{"formula": "MnGe(BO3)2", "sg": "R-3, rhombohedral", "xc": "HSE06", "calculated minimum direct energy gap [eV]": 5.08}
{"formula": "LaCmO2Br2", "sg": "P4mm, tetragonal", "xc": "r2SCAN+rVV10 shifted to the HSE06 gap", "ordinary refractive index at 589 nm": 2.15, "nc(589 nm)": 2.10}
{"formula": "Na9Sn4", "sg": "P63/mmc, hexagonal", "xc": "r²SCAN", "imaginary part of the dielectric constant due to interband transitions at 0.5 eV": 10, "imaginary part of the dielectric constant due to interband transitions at 0.75 eV": 14, "imaginary part of the dielectric constant due to interband transitions at 1 eV": 9.7, "imaginary part of the dielectric constant due to interband transitions at 1.25 eV": 11, "imaginary part of the dielectric constant due to interband transitions at 1.5 eV": 9.9, "imaginary part of the dielectric constant due to interband transitions at 2 eV": 12}
{"formula": "AlB4N5", "sg": "I-4m2", "case": "+2% uniaxial strain along [110]", "xc": "r²SCAN", "lowest Γ-point phonon frequency excluding acoustic modes (imaginary reported as negative) [cm-1]": 257.7, "directionally averaged lattice thermal conductivity κL at room temperature [W m-1 K-1]": 221.8, "in-plane (⊥ c) lattice thermal conductivity at room temperature [W m-1 K-1]": 272.0, "lattice thermal conductivity (κxx + κyy + κzz)/3 at room temperature with one isotope per element [W m-1 K-1]": 259.3}
{"formula": "Pt3Ga2Sn", "sg": "P21/m", "xc": "r²SCAN", "bare intraband plasma frequency ħω_p [eV]": 5.15, "minimum Drude plasma frequency over polarization directions [eV]": 3.67, "lowest-energy plasmon [eV]": 15.68, "plasmonic FOM (−Re ε/Im ε) at 633 nm": 0.28, "solar absorptance of an opaque sample [%]": 40}
{"formula": "CsCu2IBrCl", "sg": "P21/m, monoclinic", "xc": "r2SCAN+rVV10", "Vzz(Br) [×10²¹ V/m²]": -13.8, "quadrupole asymmetry parameter for bromine": 0.35, "absolute value of eQV_zz/h at the bromine nucleus [MHz]": 103, "maximum bromine nuclear quadrupole resonance (NQR) frequency [MHz]": 52.7, "Vzz(Cl) [×10²¹ V/m²]": 8.42, "quadrupole asymmetry parameter for chlorine": 0.86}
{"formula": "CrRuO4", "sg": "Cmmm", "xc": "r2SCAN+U", "real part of the dielectric function at 633 nm": 2.8, "optical dielectric constant (imaginary part, 633 nm)": 5.0}
{"formula": "Zr8TiNbZn2Sb4", "sg": "P42/mcm, tetragonal", "xc": "r2SCAN+rVV10", "K0 [GPa]": 126}